CaB2C14 [Fmm2] was studied in DFT (r2SCAN), where its volume of the unit cell equals 782.7 Å³ and its number of atoms in the cell equals 68. Within r2SCAN+rVV10, Nb3Mo3PbGe [R3] is found to have a unit-cell volume (hexagonal axes, Z = 3) of 404.8 Å³. Within SevenNet-l3i5 (machine-learned potential), NbVMo4 [Cmmm] is found to have a cell volume V (12 atoms) of 190.6 Å³. Ba3Cu2Cd2Sb4 [P-3m1] was studied in r2SCAN+rVV10, where its volume of the unit cell (Z = 1) equals 331.9 Å³. Within DFT (PBE), GeGa2Te4 [I-4m2] is found to have a unit cell volume (14 atoms) of 401.8 Å³. BaSr2Ag3O6 [C2/m] was studied in DFT (PBEsol) (remark: doubtful: it relaxed to a cell whose proportions differ from the given one's by over 8%), where its volume of the unit cell (Z = 2) equals 362.9 Å³. Within DFT (r2SCAN), AgGa6Al [P-1] is found to have a cell volume (Z = 1) of 149.3 Å³. Ti [Im-3m] was studied in DFT (PBE), where its unit cell volume equals 34.53 Å³ and its number of atoms in the cell equals 2. cinnabar-type HgSe was studied in r2SCAN+D3(BJ), where its cell volume V equals 158.4 Å³ and its number of formula units Z equals 3. Ga2AlN3 [P3m1] was studied in DFT (PBEsol), where its cell volume V (Z = 2) equals 132.8 Å³ and its volume per atom equals 11.06 Å³. PbAl2O4 [Ama2] was studied in DFT (PBE), where its unit cell volume (28 atoms) equals 413.3 Å³. AlInP2 [P-4m2] was studied in DFT (r2SCAN), where its unit-cell volume equals 91.58 Å³, its number of atoms in the cell equals 4 and its volume per atom equals 22.89 Å³. Within PET-OMat-S (machine-learned potential), Co2SnPb3 [Fmm2] is found to have a cell volume V (24 atoms) of 498.5 Å³. Within MACE-MPA-0 (machine-learned potential), TaNiAl [Cmmm] (remark: doubtful: it relaxed to a cell whose proportions differ from the given one's by over 8%) is found to have a unit cell volume (Z = 4) of 173.7 Å³. Pb2TeS [P4/mmm] was studied in DFT (PBE), where its volume of the unit cell (4 atoms) equals 126.5 Å³ and its volume per atom equals 31.62 Å³. Within DFT (r2SCAN), ScAgTeSe [P2/m] is found to have a unit cell volume of 195.9 Å³ and a number of formula units Z of 2. Within DFT (r2SCAN), VCoSi [F-43m] is found to have a unit-cell volume (Z = 4) of 155.8 Å³ and a volume per atom of 12.99 Å³. Within DFT (r2SCAN), Hf2NbV5S12 [P1] is found to have a cell volume V (Z = 1) of 396.6 Å³ and a volume per atom of 19.83 Å³. HfZrN2 [Pmma] was studied in DFT (r2SCAN), where its conventional cell volume equals 94.29 Å³, its number of atoms in the cell equals 8 and its volume per atom equals 11.79 Å³. Fe3B [Pnma] was studied in DFT (PBEsol), where its unit-cell volume (16 atoms) equals 147.8 Å³ and its volume per atom equals 9.236 Å³. ScMnP [P-62m] was studied in DFT (r2SCAN), where its unit cell volume equals 138.2 Å³ and its number of atoms in the cell equals 9. HfV2SnS8 [Pm] was studied in BEEF-vdW (remark: doubtful: it relaxed to a cell whose proportions differ from the given one's by over 8%), where its unit cell volume (Z = 1) equals 266.3 Å³ and its volume per atom equals 22.19 Å³. Y4NS3 [I4/mmm] was studied in BEEF-vdW, where its unit cell volume equals 318.0 Å³, its number of formula units Z equals 2 and its volume per atom equals 19.88 Å³. Ag2HgGeS2Te2 [Ama2] was studied in PET-OMat-S (machine-learned potential), where its unit-cell volume (Z = 4) equals 909.5 Å³ and its volume per atom equals 28.42 Å³.